{"formula": "ordered AgGaSe₀.₅S₁.₅", "sg": "C2", "case": "V_Ga center, in the growth limit that most favours this defect", "xc": "r2SCAN with HSE06 band edges", "defect formation energy ΔH_D,q (q = +2, E_F = E_V) [eV]": 1.96, "defect formation energy ΔH_D,q (q = +1, E_F = E_V) [eV]": 1.89}
{"formula": "Ag6Te2Se", "sg": "C2/m", "xc": "DFT-HSE06", "computed band-gap energy [eV]": 0.00}